GGA-PBEsol predicts that gold silver antimonide (AuAg2Sb) [P3m1, No. 156] has a D(E) averaged from about 0.2 eV below to about 0.2 eV above EF of 0.326 states/eV per atom, a directionally averaged bare plasma frequency of 8.198 eV, a free-carrier plasma energy in the ab plane of 8.586 eV, a Drude ħω_p (c-axis component) of 7.360 eV, a bulk resistivity × MFP, directional mean of 9.420 10⁻¹⁶ Ω m² and a ρλ figure of merit for basal-plane transport of 8.508 10⁻¹⁶ Ω m².